- Ti2MnFePt2Ga2 (No. 115): r2SCAN Mn-site μ_spin magnitude (incl. SOC) 3.65 μ_B, Fe-site μ_spin magnitude (incl. SOC) 2.36 μ_B, total spin magnetic moment with spin-orbit coupling 1.83 μB per formula unit
- Co2Ni5Pt (Pbam): r2SCAN Co-site μ_spin magnitude (incl. SOC) 2.02 μ_B, Ni-site μ_spin magnitude (incl. SOC) 0.85 μ_B, Pt-site μ_spin magnitude (incl. SOC) 0.40 μ_B, total spin magnetic moment with spin-orbit coupling 8.08 μB per formula unit